Simulation summary

| compound | space group | case | method | remark | result |
|---|---|---|---|---|---|
| InGaSbBi | R3m, #160 | superlattice with 1/1 periodicity | PBEsol | - | N(E) within ~0.4 eV of E_F 0.133 states/eV per atom; largest normal-mode wavenumber at the simulation cell's Brillouin-zone center 187.6 cm-1 |
| V₅B₂Si T2 phase | - | +2% strain applied along the [110] axis | vdW-DF-cx | - | N(E) within ~0.4 eV of E_F 0.482 states/eV per atom |
| TaAl₅ | R-3c, #167 | - | LDA | - | N(E) within ~0.4 eV of E_F 0.270 states/eV per atom |
| α-Ta2C | P-3m1 | - | LDA | - | N(E) within ~0.4 eV of E_F 0.301 states/eV per atom |
| orthorhombic iron ditelluride | - | - | PBE | - | N(E) within ~0.4 eV of E_F 0.310 states/eV per atom |
| W₆C₅ | C2/m, #12 | - | SCAN | - | N(E) within ~0.4 eV of E_F 0.317 states/eV per atom |
| Hf₂Se₃Te | P-3m1, #164 | Se-site N (site 1 of 3), 5.56% N-doped | PBE+D3(BJ) | - | N(E) within ~0.4 eV of E_F 0.218 states/eV per atom |
| LaRu₃B₂ | P6/mmm, #191 | - | LDA | - | N(E) within ~0.4 eV of E_F 0.731 states/eV per atom |
| tetragonal WSi2 | I4/mmm | Al substituting for Si, 1 in 18 | LDA | doubtful | N(E) within ~0.4 eV of E_F 0.163 states/eV per atom |
| TaWS₄ | P-3m1, #164 | - | PBEsol | - | N(E) within ~0.4 eV of E_F 0.316 states/eV per atom |
| LiAg | P4/nmm, #129 | superlattice with 2/2 periodicity | PBE | - | N(E) within ~0.4 eV of E_F 0.305 states/eV per atom |
| ZrMo₅N₆ | C2/m, #12 | under biaxial strain of +1% in the (010) plane | PBEsol | - | N(E) within ~0.4 eV of E_F 0.403 states/eV per atom; E_strained − E_unstrained 4.460 meV per atom; mean in-plane stress σ_∥ (positive = tensile) 7.145 GPa |
| LiCu | P4/mmm, #123 | - | PBEsol | - | N(E) within ~0.4 eV of E_F 0.324 states/eV per atom; largest normal-mode wavenumber at the simulation cell's Brillouin-zone center 471.3 cm-1 |
| Hf₅CN₄ | R-3m, #166 | - | PBE | - | N(E) within ~0.4 eV of E_F 0.265 states/eV per atom |
| Si6CSn2Ge3 | Cm | - | r2SCAN | - | N(E) within ~0.4 eV of E_F 0.150 states/eV per atom |
| CoNiTa₄ | P4/mmm, #123 | superlattice with 1/1 periodicity | revTPSS | - | N(E) within ~0.4 eV of E_F 1.050 states/eV per atom; spin polarization P close to the Fermi level 11.68 %; maximum local spin moment 0.853 μB |
| AuAlGa | R-3m, #166 | superlattice with 2/2 periodicity | r2SCAN | - | N(E) within ~0.4 eV of E_F 0.272 states/eV per atom; Voigt–Reuss–Hill shear modulus 33.06 GPa; Hill Young's modulus E_H 90.02 GPa; direction-averaged Drude plasma frequency 7.983 eV; free-carrier plasma energy in the ab plane 7.974 eV; unscreened plasma frequency along c 8.001 eV |
| TaSSe | P-6m2 | - | optB88-vdW | doubtful | N(E) within ~0.4 eV of E_F 0.643 states/eV per atom |
| Fe3Co2Ni | Cmmm | - | r2SCAN | - | N(E) within ~0.4 eV of E_F 0.688 states/eV per atom; spin polarization P close to the Fermi level -60.87 %; maximum local spin moment 3.034 μB |
| KMnAs | P4/nmm, #129 | neutral K-site vacancy, 24 atoms per supercell | PBE | - | N(E) within ~0.4 eV of E_F 0.228 states/eV per atom; M_tot per cell 0.001 μB; maximum local spin moment 3.776 μB |
| B2 RuAl | Pm-3m | - | optB86b-vdW | - | N(E) within ~0.4 eV of E_F 0.743 states/eV per atom; direction-averaged Drude plasma frequency 7.765 eV; orientation-averaged ρλ product 5.583 10⁻¹⁶ Ω m² |
| Al | I4/mmm | - | PBE | - | N(E) within ~0.4 eV of E_F 0.386 states/eV per atom |
| GaAlNAs | P3m1, #156 | under biaxial strain of +2% in the (0001) plane | PBEsol | - | N(E) within ~0.4 eV of E_F 0.099 states/eV per atom |
| LiTi₂O₄ | I4₁/amd, #141 | Li-site Ag, 1 of 4 replaced | LDA | - | N(E) within ~0.4 eV of E_F 0.365 states/eV per atom |